First-principles data

orthorhombic Au$_{3}$CsS$_{2}$ [Cmcm, No. 63] | r²SCAN+rVV10 | total magnetization per formula unit: 0.00 Bohr magnetons
Al6C3N2 [R-3m] | HSE | magnetic moment: 0.00 μB per formula unit